Simulation summary

Compound & Symmetry & Functional & ⟨d⟩ from the V site to its 6 NNs [angstrom] \\
\hline
monoclinic WV$_{2}$S$_{2}$Se$_{4}$ & Cm, No. 8 & r2SCAN+D3(BJ) & 2.432 \\